Simulation summary

cadmium zinc oxide (CdZn₃O₄) (space group Pmn2₁, orthorhombic) | r²SCAN | rms displacement along one axis at 298 K (Cd): 0.102 Å | rms displacement along one axis at 298 K (Zn): 0.092 Å | rms displacement along one axis at 298 K (O): 0.092 Å
EuMoO4F (space group P21/c) | r²SCAN | energy above hull: 0.0 meV/atom | cohesive energy: 5.67 eV/atom | density: 5.38 g/cm³